GeTe3 (P4/mmm) was studied in DFT (PBEsol), where its lowest zone-center optical phonon frequency (negative if imaginary) equals -80.63 cm-1.

TcBa2H7 (Cm) (+2.25% [001]/[010] shear strain) was studied in r2SCAN meta-GGA, where its lowest zone-center optical phonon frequency (negative if imaginary) equals 47.14 cm-1.

Ga2In2S3Se (Cm) (+2% (100) biaxial strain) was studied in SevenNet-0+D3(BJ) (machine-learned potential), where its lowest zone-center optical phonon frequency (negative if imaginary) equals 30.88 cm-1.

Within DFT (PBEsol), 4H-zinc sulphide (uniaxial [11-20] strain of +1%) is found to have a lowest zone-center optical phonon frequency (negative if imaginary) of 55.07 cm-1, an average high-frequency dielectric constant of 6.063 and a long-wavelength index of refraction (isotropic average) of 2.462. When unstrained ZnS (phase not stated) is measured, the electronic permittivity is 5.1 (square of refractive index). When unstrained ZnS (β, cubic, F-43m) is measured, the refractive index is 2.368 (single crystal, at 589 nm).

SnCu5 (C2) was studied in PET-OMAD-S (machine-learned potential), where its lowest zone-center optical phonon frequency (negative if imaginary) equals 86.15 cm-1.

Within r2SCAN+D3(BJ)-ATM, InCuSr2O3S (P4/nmm) is found to have a lowest zone-center optical phonon frequency (negative if imaginary) of -27.59 cm-1.

Within DFT (PBEsol), K2ClBr (R-3m) is found to have a lowest zone-center optical phonon frequency (negative if imaginary) of 85.21 cm-1, an average high-frequency dielectric constant of 2.508, a long-wavelength index of refraction (isotropic average) of 1.584 and a double refraction (n_e − n_o) of -0.003.

InPtPd2 (P4/mmm) was studied in DFT (PBEsol), where its lowest zone-center optical phonon frequency (negative if imaginary) equals 111.7 cm-1, its phonon-induced electrical resistivity parallel to the basal plane at 300 K equals 14.75 μΩ-cm, its c-axis electron-phonon resistivity at 300 K equals 11.62 μΩ-cm, its electron-phonon coupling strength λ equals 0.280 and its electron MFP at 300 K equals 9.143 nm.

NiV4 (C2/m) (+1.5% (001) biaxial strain) was studied in DFT (PBEsol), where its lowest zone-center optical phonon frequency (negative if imaginary) equals 125.1 cm-1.

Within PET-OMat-S (machine-learned potential), In2AuSrGe (I4mm) (uniaxial [110] strain of +1%) is found to have a lowest zone-center optical phonon frequency (negative if imaginary) of 48.37 cm-1.

AlIn5Ag2 (I4/mmm) was studied in DFT (PBEsol), where its lowest zone-center optical phonon frequency (negative if imaginary) equals -44.97 cm-1.

Within PET-OMat-S (machine-learned potential), HgCd4S4Te (Imm2) is found to have a lowest zone-center optical phonon frequency (negative if imaginary) of 26.81 cm-1.

Within r2SCAN meta-GGA, SbTe2 (C2/m) is found to have a lowest zone-center optical phonon frequency (negative if imaginary) of 39.48 cm-1.

Within rigid-ion Morse (force field), Zn2SrO3 (Immm) is found to have a lowest zone-center optical phonon frequency (negative if imaginary) of 99.03 cm-1.

NaScS2 (R-3m) was studied in DFT (PBEsol), where its lowest zone-center optical phonon frequency (negative if imaginary) equals -95.89 cm-1.

Within HSE06 hybrid DFT, In2Ni3Ge (P6/mmm) (same cell size and shape as Ni3In2Sn) is found to have a lowest zone-center optical phonon frequency (negative if imaginary) of 12.55 cm-1.